| formula | space group | functional | total magnetic moment [μB/formula unit] |
|---|---|---|---|
| CsK₂Cd₃As₃ | P6₃/mcm | r2SCAN+rVV10 | 0.00 |
| Sc₃ZnC | Pm3̄m | r²SCAN | 0.88 |